First-principles data

Si$_3$P$_4$ in P6$_3$/m by PET-OMat-S (machine-learned potential) -> volume of the conventional unit cell 304.9 Å³, number of atoms in the cell 14
Ba3Ga4 in Immm by r²SCAN+rVV10 -> volume of the conventional unit cell (Z = 2) 448.1 Å³, volume per atom 32.01 Å³
Li$_4$HfS$_4$ in C2/m by r²SCAN -> volume of the conventional unit cell 342.9 Å³, number of formula units Z 2
L12 Pd$_3$Sn by mBEEF -> volume of the conventional unit cell (Z = 1) 62.96 Å³
SrHf$_2$O$_4$F$_2$ in C2/c by r²SCAN+rVV10 -> volume of the conventional unit cell (36 atoms) 451.8 Å³
Ti3VC4 in Pm-3m by GGA-PBEsol -> volume of the conventional unit cell (8 atoms) 76.97 Å³
Na$_2$HgF$_6$ in Fm$\bar{3}$m by GGA-PBEsol -> volume of the conventional unit cell 516.3 Å³, number of atoms in the cell 36
LaAu$_2$Zn$_2$ in I4/mmm by r²SCAN -> volume of the conventional unit cell (Z = 2) 208.6 Å³, volume per atom 20.86 Å³
copper(I) vanadate in I$\bar{4}$2m by r²SCAN+U -> volume of the conventional unit cell 183.8 Å³, number of atoms in the cell 16
bismuth oxytelluride in I4/mmm by GGA-PBE -> volume of the conventional unit cell (Z = 2) 207.6 Å³
In$_2$GaP$_2$As in Cm by r²SCAN -> volume of the conventional unit cell (12 atoms) 295.7 Å³
TaW2Nb in Immm by r²SCAN+D3(BJ)-ATM+SOC -> volume of the conventional unit cell 133.2 Å³, number of atoms in the cell 8, volume per atom 16.64 Å³
Ag$_2$Ga$_2$GeO$_6$ in C2/m by vdW-DF3-opt1 -> volume of the conventional unit cell 277.3 Å³, number of formula units Z 2, volume per atom 12.60 Å³
Pt2CuB in Imma by r²SCAN -> volume of the conventional unit cell (16 atoms) 204.2 Å³, volume per atom 12.76 Å³
Fe2AlB2 in Cmmm by CHGNet 0.3.0 (machine-learned potential) -> volume of the conventional unit cell 91.18 Å³, number of atoms in the cell 10
BaSeBr in Immm by r²SCAN -> volume of the conventional unit cell 443.8 Å³, number of formula units Z 4
RbKNaP in F$\bar{4}$3m by r²SCAN -> volume of the conventional unit cell 450.8 Å³, number of atoms in the cell 16
Pd$_8$PtCu$_2$ in C2/m by r²SCAN -> volume of the conventional unit cell (22 atoms) 316.8 Å³, volume per atom 14.40 Å³
ScTi$_2$AlC in P4/mbm by r²SCAN+rVV10 -> volume of the conventional unit cell 154.9 Å³, number of formula units Z 2
RbMgAsBr$_5$Cl in P1 by DFT-LDA -> volume of the conventional unit cell 286.6 Å³, number of formula units Z 1
Nb$_4$ZnGe in P4/mcc by r²SCAN -> volume of the conventional unit cell 202.3 Å³, number of formula units Z 2, volume per atom 16.86 Å³
wurtzite-derived Mg$_2$SbN$_3$ by r²SCAN -> volume of the conventional unit cell 324.0 Å³, number of formula units Z 4
Sr2SnS3F2 in Pnma by r²SCAN -> volume of the conventional unit cell (32 atoms) 673.3 Å³
MgRh$_2$Ge in Fm$\bar{3}$m by r²SCAN -> volume of the conventional unit cell 221.6 Å³, number of formula units Z 4, volume per atom 13.85 Å³
CdMgSTe in P3m1 by r²SCAN -> volume of the conventional unit cell 232.6 Å³, number of formula units Z 2
Cu$_2$InAuSn$_2$ in P$\bar{4}$m2 by SevenNet-0 (machine-learned potential) -> volume of the conventional unit cell (Z = 1) 125.9 Å³
strontium hydride in Fm$\bar{3}$m by GGA-PBE -> volume of the conventional unit cell 202.0 Å³, number of atoms in the cell 12
AuGeP$_2$ in I$\bar{4}$2d by GGA-PBEsol -> volume of the conventional unit cell (Z = 4) 328.2 Å³, volume per atom 20.51 Å³
NaIn(CO3)2 in R-3 by r²SCAN -> volume of the conventional unit cell (hexagonal axes, Z = 3) 335.1 Å³
CoPSe3 in R-3 by rev-vdW-DF2 -> volume of the conventional unit cell (hexagonal axes, Z = 6) 595.0 Å³, volume per atom 19.83 Å³
CsTaS$_3$ in P6$_3$mc by r²SCAN -> volume of the conventional unit cell (Z = 2) 287.6 Å³
Y$_4$BSe$_3$ in Cmmm by r²SCAN -> volume of the conventional unit cell (Z = 2) 369.4 Å³, volume per atom 23.09 Å³